Formula & Symmetry & Functional & Imaginary refractive index k of the film at 365 nm & Index of refraction of the film at 365 nm \\
\hline
VRhO$_4$ & P2$_1$2$_1$2, orthorhombic & r²SCAN+U with the gap of HSE06, with independent particles & 1.62 & 2.50 \\
Zn$_3$AgLa$_2$ & Fmmm, orthorhombic & r²SCAN, with independent particles & 1.89 & 1.50 \\
1T-VSe2 & P-3m1 & r²SCAN+rVV10, with independent particles & 1.83 & 3.07 \\
Os$_3$PaB & P-6m2, hexagonal & r²SCAN+rVV10, with independent particles & 3.18 & 2.97 \\
Mn$_2$K$_3$F$_7$ & I4/mmm, tetragonal & r²SCAN+U with the gap of HSE06, with independent particles & 0.00 & 1.47 \\